Zr3Sb2O10 in Pc by r2SCAN meta-GGA => unit cell volume 369.0 Å³, number of atoms in the cell 30, volume per atom 12.30 Å³
LiClO4 in Pnma by HSE06 hybrid DFT => unit cell volume 294.5 Å³, number of formula units Z 4, volume per atom 12.27 Å³
Sc3Si2 in P4/mbm by DFT (PBEsol) => unit cell volume (10 atoms) 187.5 Å³
Pt2Th in Fd-3m by r2SCAN meta-GGA => unit cell volume (24 atoms) 474.7 Å³
AuAgK2Cs2Sb2 in P-1 by DFT (PBEsol) => unit cell volume 289.4 Å³, number of atoms in the cell 8
NbSnCoO6 in P321 by r²SCAN+U+rVV10 => unit cell volume 285.1 Å³, number of formula units Z 3
InPtLa in Pnma by r2SCAN meta-GGA => unit cell volume 287.3 Å³, number of formula units Z 4, volume per atom 23.94 Å³
FeYbGe in C2/m by r2SCAN meta-GGA => unit cell volume 233.9 Å³, number of atoms in the cell 12
ordered SrCd0.5Zn0.5O2 in P2_1/m by HSE06 hybrid DFT => unit cell volume (16 atoms) 231.2 Å³
HgIBr in Cmc21 by r²SCAN+rVV10 => unit cell volume 426.0 Å³, number of atoms in the cell 12
BaTiSb in P4/nmm by r2SCAN meta-GGA => unit cell volume (Z = 2) 208.5 Å³
CuYS2 in Pnma by r2SCAN meta-GGA => unit cell volume (16 atoms) 331.5 Å³